r²SCAN+rVV10 predicts that Ni3Te2 (P21/m) has a volume of the conventional unit cell of 169.8 Å³ and a number of formula units Z of 2.

r2SCAN predicts that trigonal Fe₆CoIrPt (P3̄m1, trigonal) has a conventional cell volume (Z = 2) of 228.6 Å³.

MACE-MPA-0 (machine-learned potential) gives trigonal ordered In₀.₅Ga₀.₅N (P3m1, trigonal) a unit cell volume (4 atoms) of 55.32 Å³.

HSE06 predicts that orthorhombic LaAgPt₂Tl₂ (Cccm, orthorhombic) has a cell volume (24 atoms) of 533.5 Å³.

PBEsol predicts that tetragonal Li₂MgSnSe₄ (I4̄, tetragonal) has a unit cell volume (Z = 2) of 408.9 Å³.

r2SCAN predicts that orthorhombic Ga₈Si (Pmma, orthorhombic) has a unit cell volume (Z = 8) of 1315 Å³ and a volume per atom of 18.26 Å³.

SevenNet-l3i5 (machine-learned potential) predicts that tetragonal RbKHg₂F₆ (P4/mmm, tetragonal) has a cell volume of 195.2 Å³ and a number of formula units Z of 1.

r²SCAN+rVV10 gives rhombohedral LiGeBr₃ (R3̄, rhombohedral) a conventional cell volume (hexagonal axes) of 782.4 Å³ and a number of formula units Z of 6.

r2SCAN predicts that rhombohedral Y₂Mn₂Cu₁₅ (R3̄m, rhombohedral) has a unit cell volume (hexagonal axes) of 780.3 Å³ and a number of formula units Z of 3.

PBE+D3 predicts that B2 ZrRu (Pm-3m) has a conventional cell volume (2 atoms) of 33.90 Å³ and a volume per atom of 16.95 Å³.

PET-MAD-S 1.6 (machine-learned potential) gives cadmium telluride a unit cell volume (Z = 4) of 281.6 Å³.

r2SCAN gives tetragonal Ru₅CoAl₄ (P4/mmm, tetragonal) (remark: doubtful) a volume of the unit cell (10 atoms) of 132.2 Å³.

r2SCAN predicts that orthorhombic Ni₈ZnSi₂ (Immm, orthorhombic) has a conventional cell volume of 241.6 Å³ and a number of atoms in the cell of 22.

revPBE gives rock-salt calcium sulfide a unit-cell volume of 191.8 Å³ and a number of atoms in the cell of 8.

MACE-MPA-0 (machine-learned potential) predicts that Ba2Ir2Al7Cd (P2/m) has a unit-cell volume of 269.4 Å³, a number of atoms in the cell of 12 and a volume per atom of 22.45 Å³.

HSE06 gives tetragonal Pd₄Ag₃Al (I4/mmm, tetragonal) a volume of the unit cell (Z = 2) of 251.5 Å³.